formula, space group, method, remark, net magnetization [Bohr magnetons per atom]
AsCdK3Se, "Pmc2_1, #26", r2SCAN, -, 0.00
Mn2Rh4Se3S5, Cm, r2SCAN, -, 0.00
ErIS, "Pmmn, #59", rev-vdW-DF2, 4f moments left out, 0.00
Er2Ge6Pd, "Amm2, #38", r2SCAN, 4f moments left out, 0.00
CsPb4Pt, "I4/mcm, #140", r2SCAN, -, 0.00
MoNTa, "P4/nmm, #129", r2SCAN, -, 0.00
Bi3O3SF, Cmc21, r2SCAN+rVV10, -, 0.00
CsPd2Se3, "R-3m, #166", r2SCAN+rVV10, -, 0.00
Mn7O12Si, "P4_2/nmc, #137", r2SCAN+U, -, 1.45
FeSi2, Cmce, r2SCAN, -, 0.00
Pb2CoZnO4, P4/mmm, rVV10, -, 0.26
KV2H7, Amm2, r2SCAN, -, 0.00
ISb6Zr10, "P-31m, #162", r2SCAN+rVV10, -, 0.00
Ag3O10W3, "P2/m, #10", PBEsol, -, 0.00
cesium strontium bromide, "P4/mbm, #127", r2SCAN+rVV10, -, 0.00
CoCsFeO4, "R3, #146", HSE06, -, 0.00